Simulation summary

YMg7C8N16 [C2/m], mid pair by DFT-r2SCAN (remark: doubtful) -> pair binding energy (negative = bound) -2.037 eV
Mo4MgAl19 [P1], dopants close together by PET-OMat-S (machine-learned potential) -> pair binding energy (negative = bound) 0.065 eV
Cs3Ca3SeI8 [P1], close pair by DFT-PBEsol (remark: doubtful: the reference from which the result counts may be unsound) -> pair binding energy (negative = bound) -1.643 eV
Mg8C8GeN15 [P1], mid pair by DFT-PBEsol -> pair binding energy (negative = bound) -2.418 eV
Hf2Sn2Ge4SO15 [Cm], dopants close together by mBEEF (remark: doubtful: it includes the strain energy of another functional's geometry) -> pair binding energy (negative = bound) -1.131 eV
Ca5LaAg4Ga2 [P4/mmm], mid pair by DFT (LDA) (remark: doubtful: it includes the strain energy of another functional's geometry) -> pair binding energy (negative = bound) 0.018 eV
Mg7BeC16 [Immm], mid pair by PET-MAD-S 1.6 (machine-learned potential) -> pair binding energy (negative = bound) -0.275 eV